KLiNb2O6 (space group R32) | HSE06@PBE | calculated smallest direct gap: 3.737 eV
Lu₂Se₃(010) surface (space group Immm), 5.5 Å film | PBE0@PBE | calculated smallest direct gap: 3.669 eV
AlBNP (space group P3m1), +2.4% biaxial strain in the (0001) plane | HSE06@PBE | calculated smallest direct gap: 2.034 eV
zinc blende CdTe | r2SCAN meta-GGA | calculated smallest direct gap: 1.151 eV; vs observed: band gap = 1.47 eV (direct)
In₂GaAlN₄ (space group Pm) | HSE06@PBE | calculated smallest direct gap: 1.729 eV
GeSc₄Te₇ (space group P3̄m1) | HSEsol | calculated smallest direct gap: 1.770 eV
PbCdSeTe (space group R3m), at 2 GPa | DFT (PBE) (remark: doubtful: the gap is so narrow that the bands may be crossed or inverted) | calculated smallest direct gap: 0.852 eV
NaLiS2 (space group P63/mmc) | HSE06@PBE | calculated smallest direct gap: 1.983 eV